DFT results

crystal; symmetry; theory; result
Cs3ScBi2; Ibam; r2SCAN+rVV10; "number of 6p electrons per bismuth atom in filled states 4.5; occupied Bi 6p band centre relative to the VBM -1.10 eV"
AgZn2AlSe4; I-42m; r²SCAN; "number of 4d electrons per silver atom in filled states 9.9; occupied Ag 4d band centre relative to the VBM -2.85 eV; number of 3d electrons per zinc atom in filled states 10; occupied Zn 3d band centre relative to the VBM -6.60 eV; number of 3p electrons per aluminum atom in filled states 1.7; number of 4p electrons per selenium atom in filled states 5.0"
La3Mg3Pd2Pt; P-62m; r²SCAN; "number of 5d electrons per platinum atom in filled states 9.3; platinum 5d band centre (filled states only, Fermi level at zero) -3.39 eV"
BiMgSc2O6; R3; r²SCAN; "number of 6s electrons per bismuth atom in filled states 1.5; occupied Bi 6s band centre relative to the VBM -8.70 eV; number of 6p electrons per bismuth atom in filled states 1.2; occupied Bi 6p band centre relative to the VBM -4.58 eV; number of 3d electrons per scandium atom in filled states 1.2; occupied Sc 3d band centre relative to the VBM -3.43 eV"
Y2CrVO8; F222; r2SCAN+U; "number of 4d electrons per yttrium atom in filled states 1.1; occupied Y 4d band centre relative to the VBM -4.58 eV; number of 3d electrons per chromium atom in filled states 3.9; occupied Cr 3d band centre relative to the VBM -4.95 eV; number of 3d electrons per vanadium atom in filled states 2.9; occupied V 3d band centre relative to the VBM -5.01 eV"
CsAtCl6; R-3m; r2SCAN+rVV10; "number of 5p electrons per cesium atom in filled states 6.0; occupied Cs 5p band centre relative to the VBM -5.95 eV; number of 6p electrons per astatine atom in filled states 3.1; number of 3p electrons per chlorine atom in filled states 5.4; occupied Cl 3p band centre relative to the VBM -1.26 eV"
Pd4Cu5Al; P-1; r²SCAN; "number of 4d electrons per palladium atom in filled states 9.4; palladium 4d band centre (filled states only, Fermi level at zero) -3.14 eV; number of 3d electrons per copper atom in filled states 9.8; copper 3d band centre (filled states only, Fermi level at zero) -2.53 eV; number of 3p electrons per aluminum atom in filled states 2.3; aluminum 3p band centre (filled states only, Fermi level at zero) -4.13 eV"
ZnZr(SO4)3; R3c; r²SCAN; "number of 2p electrons per oxygen atom in filled states 4.9; occupied O 2p band centre relative to the VBM -3.04 eV"
Sr2Ir4SnSb3; P-4m2; r²SCAN; "number of 5s electrons per antimony atom in filled states 1.6; antimony 5s band centre (filled states only, Fermi level at zero) -10.48 eV; number of 5p electrons per antimony atom in filled states 3.5; antimony 5p band centre (filled states only, Fermi level at zero) -4.29 eV"
Ba2SbI; R-3m; r2SCAN+rVV10; "number of 5p electrons per iodine atom in filled states 5.7; occupied I 5p band centre relative to the VBM -3.71 eV"
YbGa2Ge3; Cmc21; r²SCAN; "number of 4p electrons per gallium atom in filled states 2.0; gallium 4p band centre (filled states only, Fermi level at zero) -4.17 eV; number of 4s electrons per germanium atom in filled states 1.2; germanium 4s band centre (filled states only, Fermi level at zero) -9.20 eV; number of 4p electrons per germanium atom in filled states 2.8; germanium 4p band centre (filled states only, Fermi level at zero) -3.53 eV"
MnAu14Sb; Amm2; r²SCAN; "number of 3d electrons per manganese atom in filled states 5.5; manganese 3d band centre (filled states only, Fermi level at zero) -3.69 eV; number of 5d electrons per gold atom in filled states 9.8; gold 5d band centre (filled states only, Fermi level at zero) -4.38 eV; number of 5s electrons per antimony atom in filled states 1.8; antimony 5s band centre (filled states only, Fermi level at zero) -9.70 eV"